We ran MS-B86bl on Au2P2Se3S [#8] (remark: doubtful: it includes the strain energy of another functional's geometry) and found that its alloy formation enthalpy from the Pm parent compounds AuPS2 and AuPSe2 is 19.14 meV atom⁻¹.